{"compound": "Rh3 W1", "space_group": "P63/mmc, #194", "system": "Mo replacing W (MoW), 1 in 6", "method": "r2SCAN", "average DOS within approximately ±0.4 eV of the Fermi level [states/eV per atom]": 0.704}